DFT results

According to DFT (r2SCAN), Ca8Al2Ge [Immm, #71] has a principal component of the electric field gradient at the aluminum site of -1.57 ×10²¹ V/m², a quadrupole asymmetry parameter for aluminum of 0.10, an absolute value of the nuclear quadrupole coupling constant of aluminum of 5.57 MHz, a position of the highest-frequency peak in the aluminum NQR spectrum of 1.67 MHz, a principal component of the electric field gradient at the germanium site of -7.98 ×10²¹ V/m² and a quadrupole asymmetry parameter for germanium of 0.71.
At the DFT (r2SCAN) level, WTe3O12 [P-1, #2] shows a principal component of the electric field gradient at the tungsten site of -3.93 ×10²¹ V/m² and a quadrupole asymmetry parameter for tungsten of 0.50.
According to DFT (r2SCAN), Ru2ZnAl3 [P4/mmm, #123] has a principal component of the electric field gradient at the ruthenium site of 0.44 ×10²¹ V/m², a quadrupole asymmetry parameter for ruthenium of 0.00, an absolute value of the nuclear quadrupole coupling constant of ruthenium of 4.85 MHz, a position of the highest-frequency peak in the ruthenium NQR spectrum of 1.45 MHz, a principal component of the electric field gradient at the zinc site of -6.63 ×10²¹ V/m² and a quadrupole asymmetry parameter for zinc of 0.00.
At the DFT (r2SCAN) level, YNi2Tl [Pmma, #51] shows a principal component of the electric field gradient at the yttrium site of 3.39 ×10²¹ V/m², a quadrupole asymmetry parameter for yttrium of 0.01, a principal component of the electric field gradient at the thallium site of 14.8 ×10²¹ V/m² and a quadrupole asymmetry parameter for thallium of 0.05.
At the DFT (r2SCAN) level, Y2NiRh [P2_1/m, #11] shows a principal component of the electric field gradient at the nickel site of 3.42 ×10²¹ V/m², a quadrupole asymmetry parameter for nickel of 0.23, an absolute value of the nuclear quadrupole coupling constant of nickel of 13.4 MHz, a position of the highest-frequency peak in the nickel NQR spectrum of 6.75 MHz, a principal component of the electric field gradient at the rhodium site of 4.95 ×10²¹ V/m² and a quadrupole asymmetry parameter for rhodium of 0.41.
At the DFT (r2SCAN) level, FeCoIr [I4mm, #107] shows a principal component of the electric field gradient at the iron site of 0.73 ×10²¹ V/m², a quadrupole asymmetry parameter for iron of 0.00, a principal component of the electric field gradient at the cobalt site of 1.62 ×10²¹ V/m², a quadrupole asymmetry parameter for cobalt of 0.00, an absolute value of the nuclear quadrupole coupling constant of cobalt of 16.5 MHz and a position of the highest-frequency peak in the cobalt NQR spectrum of 3.53 MHz.
At the DFT (r2SCAN) level, ZrNi12Al3 [P4/mmm, #123] shows a principal component of the electric field gradient at the zirconium site of 0.59 ×10²¹ V/m², a quadrupole asymmetry parameter for zirconium of 0.00, an absolute value of the nuclear quadrupole coupling constant of zirconium of 2.51 MHz and a position of the highest-frequency peak in the zirconium NQR spectrum of 0.752 MHz.
At the DFT (r2SCAN) level, Pb2MgO5 [Cmcm, #63] shows a principal component of the electric field gradient at the lead site of -13.4 ×10²¹ V/m², a quadrupole asymmetry parameter for lead of 0.15, a principal component of the electric field gradient at the magnesium site of 1.32 ×10²¹ V/m², a quadrupole asymmetry parameter for magnesium of 0.18, an absolute value of the nuclear quadrupole coupling constant of magnesium of 6.35 MHz and a position of the highest-frequency peak in the magnesium NQR spectrum of 1.89 MHz.
At the r2SCAN+rVV10 level, Cs2Rb2ZnP2 [R-3m] shows a principal component of the electric field gradient at the phosphorus site of 1.64 ×10²¹ V/m² and a quadrupole asymmetry parameter for phosphorus of 0.00.
According to DFT (r2SCAN), CaPt5Si3 [Cmcm, #63] has a principal component of the electric field gradient at the calcium site of 0.28 ×10²¹ V/m², a quadrupole asymmetry parameter for calcium of 0.29, an absolute value of the nuclear quadrupole coupling constant of calcium of 0.279 MHz and a position of the highest-frequency peak in the calcium NQR spectrum of 0.059 MHz.
At the DFT (r2SCAN) level, Sc2Mg3Ru [P4/mmm, #123] shows a principal component of the electric field gradient at the scandium site of 1.27 ×10²¹ V/m², a quadrupole asymmetry parameter for scandium of 0.00, an absolute value of the nuclear quadrupole coupling constant of scandium of 6.77 MHz, a position of the highest-frequency peak in the scandium NQR spectrum of 1.45 MHz, a principal component of the electric field gradient at the ruthenium site of 6.73 ×10²¹ V/m² and a quadrupole asymmetry parameter for ruthenium of 0.00.
According to r2SCAN+rVV10, AgSe3I [Pmna, #53] has a principal component of the electric field gradient at the silver site of 2.12 ×10²¹ V/m², a quadrupole asymmetry parameter for silver of 0.88, a principal component of the electric field gradient at the iodine site of 24.1 ×10²¹ V/m², a quadrupole asymmetry parameter for iodine of 0.63, an absolute value of the nuclear quadrupole coupling constant of iodine of 401 MHz and a position of the highest-frequency peak in the iodine NQR spectrum of 113 MHz.
At the DFT (r2SCAN) level, NaSi3BO8 [P-1, #2] shows a principal component of the electric field gradient at the sodium site of 1.18 ×10²¹ V/m², a quadrupole asymmetry parameter for sodium of 0.63, an absolute value of the nuclear quadrupole coupling constant of sodium of 2.96 MHz, a position of the highest-frequency peak in the sodium NQR spectrum of 1.58 MHz, a principal component of the electric field gradient at the boron site of -0.27 ×10²¹ V/m² and a quadrupole asymmetry parameter for boron of 0.46.
At the DFT (r2SCAN) level, LiSrPdAs2 [I-4m2, #119] shows a principal component of the electric field gradient at the lithium site of -0.03 ×10²¹ V/m², a principal component of the electric field gradient at the strontium site of -0.12 ×10²¹ V/m², a quadrupole asymmetry parameter for strontium of 0.00, an absolute value of the nuclear quadrupole coupling constant of strontium of 0.849 MHz, a position of the highest-frequency peak in the strontium NQR spectrum of 0.141 MHz and a principal component of the electric field gradient at the arsenic site of 19.8 ×10²¹ V/m².
At the DFT (r2SCAN) level, Sc3Ta2NbC6 [C2/m, #12] shows a principal component of the electric field gradient at the tantalum site of -7.68 ×10²¹ V/m², a quadrupole asymmetry parameter for tantalum of 0.02, an absolute value of the nuclear quadrupole coupling constant of tantalum of 589 MHz, a position of the highest-frequency peak in the tantalum NQR spectrum of 126 MHz, a principal component of the electric field gradient at the niobium site of -3.00 ×10²¹ V/m² and a quadrupole asymmetry parameter for niobium of 0.04.
According to DFT (r2SCAN), PdPtCuGa [Pmmm] has a principal component of the electric field gradient at the palladium site of -8.43 ×10²¹ V/m², a quadrupole asymmetry parameter for palladium of 0.56, an absolute value of the nuclear quadrupole coupling constant of palladium of 134 MHz, a position of the highest-frequency peak in the palladium NQR spectrum of 38.2 MHz, a principal component of the electric field gradient at the copper site of -3.41 ×10²¹ V/m² and a quadrupole asymmetry parameter for copper of 0.22.
According to DFT (r2SCAN), Ti2V4Si3C3 [C2/c] has a principal component of the electric field gradient at the titanium site of -0.47 ×10²¹ V/m², a quadrupole asymmetry parameter for titanium of 0.46, an absolute value of the nuclear quadrupole coupling constant of titanium of 2.78 MHz and a position of the highest-frequency peak in the titanium NQR spectrum of 0.583 MHz.
According to DFT (r2SCAN), SrBiF5 [C2/c, #15] has a principal component of the electric field gradient at the strontium site of 3.74 ×10²¹ V/m², a quadrupole asymmetry parameter for strontium of 0.33, an absolute value of the nuclear quadrupole coupling constant of strontium of 27.6 MHz, a position of the highest-frequency peak in the strontium NQR spectrum of 4.56 MHz, a principal component of the electric field gradient at the bismuth site of 8.55 ×10²¹ V/m² and a quadrupole asymmetry parameter for bismuth of 0.10.
According to DFT (r2SCAN), ordered LaSn2.5Ge0.5 [I4mm, #107] has a principal component of the electric field gradient at the lanthanum site of -2.06 ×10²¹ V/m², a quadrupole asymmetry parameter for lanthanum of 0.06, an absolute value of the nuclear quadrupole coupling constant of lanthanum of 10.2 MHz, a position of the highest-frequency peak in the lanthanum NQR spectrum of 2.19 MHz, a principal component of the electric field gradient at the germanium site of 6.28 ×10²¹ V/m² and a quadrupole asymmetry parameter for germanium of 0.00.
According to r2SCAN+U+rVV10, NaMo6Cl13 [P-1, #2] has a principal component of the electric field gradient at the sodium site of -0.59 ×10²¹ V/m², a quadrupole asymmetry parameter for sodium of 0.99, an absolute value of the nuclear quadrupole coupling constant of sodium of 1.49 MHz and a position of the highest-frequency peak in the sodium NQR spectrum of 0.859 MHz.
At the DFT (r2SCAN) level, MgPt6Sb [P4/mmm, #123] shows a principal component of the electric field gradient at the magnesium site of -0.02 ×10²¹ V/m², a principal component of the electric field gradient at the antimony site of 3.07 ×10²¹ V/m², a quadrupole asymmetry parameter for antimony of 0.00, an absolute value of the nuclear quadrupole coupling constant of antimony of 40.4 MHz and a position of the highest-frequency peak in the antimony NQR spectrum of 12.1 MHz.
According to DFT (r2SCAN), Sr2Ca3Mg [Cmmm, #65] has a principal component of the electric field gradient at the magnesium site of -0.48 ×10²¹ V/m², a quadrupole asymmetry parameter for magnesium of 0.07, an absolute value of the nuclear quadrupole coupling constant of magnesium of 2.30 MHz and a position of the highest-frequency peak in the magnesium NQR spectrum of 0.690 MHz.
According to DFT (r2SCAN), Cu13Si2 [P-1, #2] has a principal component of the electric field gradient at the silicon site of 1.28 ×10²¹ V/m² and a quadrupole asymmetry parameter for silicon of 0.47.
According to r2SCAN+rVV10, Ba3CeMgS6 [R-3c, #167] has a principal component of the electric field gradient at the magnesium site of -0.41 ×10²¹ V/m², a quadrupole asymmetry parameter for magnesium of 0.00, an absolute value of the nuclear quadrupole coupling constant of magnesium of 1.95 MHz, a position of the highest-frequency peak in the magnesium NQR spectrum of 0.586 MHz, a principal component of the electric field gradient at the sulfur site of -0.13 ×10²¹ V/m² and a quadrupole asymmetry parameter for sulfur of 0.75.
At the DFT (r2SCAN) level, BaCu5In [I-4m2, #119] shows a principal component of the electric field gradient at the barium site of -6.94 ×10²¹ V/m², a quadrupole asymmetry parameter for barium of 0.00, an absolute value of the nuclear quadrupole coupling constant of barium of 39.6 MHz, a position of the highest-frequency peak in the barium NQR spectrum of 19.8 MHz, a principal component of the electric field gradient at the indium site of -0.65 ×10²¹ V/m² and a quadrupole asymmetry parameter for indium of 0.00.
At the DFT (r2SCAN) level, Co2GaGe2 [P-3m1, #164] shows a principal component of the electric field gradient at the cobalt site of 0.02 ×10²¹ V/m², a principal component of the electric field gradient at the gallium site of 12.0 ×10²¹ V/m², a quadrupole asymmetry parameter for gallium of 0.00, an absolute value of the nuclear quadrupole coupling constant of gallium of 49.6 MHz, a position of the highest-frequency peak in the gallium NQR spectrum of 24.8 MHz and a principal component of the electric field gradient at the germanium site of -12.9 ×10²¹ V/m².
At the DFT (r2SCAN) level, Sc2ZnSi2 [C2/m, #12] shows a principal component of the electric field gradient at the zinc site of 2.10 ×10²¹ V/m², a quadrupole asymmetry parameter for zinc of 0.68, an absolute value of the nuclear quadrupole coupling constant of zinc of 6.20 MHz and a position of the highest-frequency peak in the zinc NQR spectrum of 1.73 MHz.
At the DFT (r2SCAN) level, MnNi2Pd9 [P4/mmm] shows a principal component of the electric field gradient at the manganese site of -0.15 ×10²¹ V/m², a quadrupole asymmetry parameter for manganese of 0.00, an absolute value of the nuclear quadrupole coupling constant of manganese of 1.23 MHz and a position of the highest-frequency peak in the manganese NQR spectrum of 0.368 MHz.
At the DFT (r2SCAN) level, In2AsSe [P4/mmm, #123] shows a principal component of the electric field gradient at the arsenic site of 3.66 ×10²¹ V/m², a quadrupole asymmetry parameter for arsenic of 0.00, an absolute value of the nuclear quadrupole coupling constant of arsenic of 27.5 MHz, a position of the highest-frequency peak in the arsenic NQR spectrum of 13.8 MHz, a principal component of the electric field gradient at the selenium site of -1.96 ×10²¹ V/m² and a quadrupole asymmetry parameter for selenium of 0.00.
According to r2SCAN+rVV10, MnAuTe2 [R-3m, #166] has a principal component of the electric field gradient at the tellurium site of 5.24 ×10²¹ V/m² and a quadrupole asymmetry parameter for tellurium of 0.00.
At the r2SCAN+rVV10 level, C5H6BiCl4N [Cc, #9] shows a principal component of the electric field gradient at the nitrogen site of 1.45 ×10²¹ V/m², a quadrupole asymmetry parameter for nitrogen of 0.91, an absolute value of the nuclear quadrupole coupling constant of nitrogen of 0.719 MHz, a position of the highest-frequency peak in the nitrogen NQR spectrum of 0.702 MHz, a principal component of the electric field gradient at the bismuth site of 18.8 ×10²¹ V/m² and a quadrupole asymmetry parameter for bismuth of 0.38.
According to DFT (r2SCAN), YSnF7 [P2_1/c, #14] has a principal component of the electric field gradient at the yttrium site of -4.07 ×10²¹ V/m², a quadrupole asymmetry parameter for yttrium of 0.40, a principal component of the electric field gradient at the tin site of -1.63 ×10²¹ V/m² and a quadrupole asymmetry parameter for tin of 0.32.